First-principles data

When the (20-21) surface of LuHf3Be4Ge4 (P-6m2) is calculated with GGA-PBEsol, the surface energy σ is 1.85 J/m^2. When intermetallic IrNiCu4 (1 0 1) (#123) (10.1 Å film) is calculated with HSE03 (remark: doubtful: it includes the strain energy of another functional's geometry), the surface energy σ is 1.77 J/m^2. When the (1 0 2) facet of thallium tin bromide TlSn2Br5 (#140) (Sn-terminated, with Br beneath) is calculated with r2SCAN+rVV10, the surface energy σ is 0.21 J/m^2. When the (11-20) surface of MgCd4Te5 (R3m) (ending in MgCd4Te5 over MgCd4Te5) is calculated with r2SCAN+rVV10, the surface energy σ is 0.39 J/m^2. We ran r²SCAN on the (201) surface of Ca3PtZn2 (Pnma) and found that its surface energy σ is 0.64 J/m^2. When low-temperature tetragonal NiLa2O4 (0 0 1) (terminated by 2 O, with 2 La beneath) is calculated with r2SCAN+U, the surface energy σ is 1.15 J/m^2. When the (4 1 1) facet of strontium manganese titanium oxide Sr4MnTi3O12 (#229) is calculated with r²SCAN, the surface energy σ is 1.25 J/m^2. We ran r²SCAN on the (1 2 0) facet of zinc beryllium telluride ZnBeTe2 (#33) and found that its surface energy σ is 0.33 J/m^2. We ran r2SCAN+rVV10 on the (1 0 0) facet of lanthanum tin phosphide La6SnP4 (#63) (La6SnP4-terminated, with La6SnP4 beneath) and found that its surface energy σ is 1.30 J/m^2. We ran r²SCAN on PbBa2SbO6 (1 1 2) (#12) and found that its surface energy σ is 0.69 J/m^2. When the (1 0 -2) facet of zirconium niobium molybdenum nitride Zr3NbMo4N8 (#6) is calculated with r²SCAN, the surface energy σ is 2.10 J/m^2. When osmium digermanide (1 0 -1) (#12) is calculated with r²SCAN, the surface energy σ is 1.24 J/m^2. When the (11-23) surface of NaAgIn2Se4 (R-3m) is calculated with r²SCAN, the surface energy σ is 0.38 J/m^2. When the (2 2 1) facet of holmium palladium sulfide HoPd3S4 (#223) is calculated with r²SCAN, the surface energy σ is 0.81 J/m^2. When the (02-21) facet of silver lead bromide AgPbBr3 (#161) is calculated with r2SCAN+rVV10 (remark: perhaps lowered by a distortion), the surface energy σ is 0.30 J/m^2. We ran r²SCAN on Sn3Be2Se3S3Cl4 (0 0 1) (#2) and found that its surface energy σ is 0.02 J/m^2. When the (11-20) facet of tantalum rhenium cobalt boride Ta3Re3Co2B (#189) is calculated with r²SCAN, the surface energy σ is 3.14 J/m^2. We ran GGA-PBEsol on the (11-20) facet of cesium mercury indium chloride CsHgInCl6 (#149) (13.5 Å film) and found that its surface energy σ is 0.11 J/m^2. We ran PET-MAD-S 1.6 (machine-learned potential) on intermetallic CaMgAuAl (1 1 0) (#12) (8.1 Å film) and found that its surface energy σ is 1.12 J/m^2. When FeGeSi30 (0 1 0) (#1) (no spin) is calculated with r²SCAN, the surface energy σ is 1.40 J/m^2. When Y4SiSe3 (1 0 0) (#139) is calculated with r²SCAN, the surface energy σ is 0.66 J/m^2. When boron iodide (21-31) (#176) is calculated with r2SCAN+rVV10, the surface energy σ is 0.14 J/m^2. We ran r²SCAN on the (1 0 3) facet of uranium iron silicide UFe2Si2 (#139) (Fe-terminated, with Si beneath) and found that its surface energy σ is 1.60 J/m^2. We ran GGA-PBEsol on the (100) surface of Rb2NiSb2 (Cmcm) (11.0 Å film) and found that its surface energy σ is 0.26 J/m^2.